DFT results

Task: estimate the r²SCAN+SOC result for rock-salt NaF (Fm-3m).
Answer: split-off energy Δ_so 0.062 eV, VB spin splitting 0.00 meV, linear spin-splitting coefficient for holes 0.00 eV Å, energy separation of the spin-split conduction bands 0.00 meV and coefficient α of the linear-in-k spin splitting in the conduction band 0.00 eV Å